In the lab, Pt (Fm-3m) shows a bulk modulus of 278.3 GPa (298 K, isothermal). When face-centered cubic Pt is calculated with vdW-DF-cx, the bulk modulus K is 282 GPa. When Co₅Al₃ (Cmmm) is calculated with r²SCAN, the mean Co Bader volume is 15.1 Å^3 and the mean Al Bader volume is 5.3 Å^3. We ran r²SCAN on MgGe(SO₄)₃ (R3c) (remark: signs depend on the cell's orientation) and found that its d15 is -4.2 pC/N, its d22 is 1.9 pC/N, its d31 is -0.5 pC/N and its d33 is 0.7 pC/N. When BaRhO₆Br (P312) is calculated with TASK, the electron band mass is 2.09 m0. We ran r²SCAN on Na₃PuV₂S₆ (C2/m) and found that its energy separation between the spin-up and spin-down valence band maxima is 1.33 eV and its opposite-spin conduction band edge above the CBM is 1.34 eV. We ran LDA+U+SOC on YSH (P6₃/mmc) (same cell size and shape as CeSH) and found that its theoretical bandgap is 1.5 eV. We ran r²SCAN on YNi2Zn9 (I41/amd) and found that its ε′(633 nm) is -5.6 and its dielectric loss factor ε″ at 633 nm wavelength is 22. We ran r²SCAN on SrLa8Co4 (I4/m) (remark: metallic, and in good metals electrons carry most of the heat) and found that its B/G is 3.71, its longitudinal elastic wave velocity (v_l) is 2.61 km/s, its v_t is 1.16 km/s, its average elastic wave velocity v_m is 1.31 km/s, its Debye temp. is 123 K and its κ_min is 0.27 W/m-K.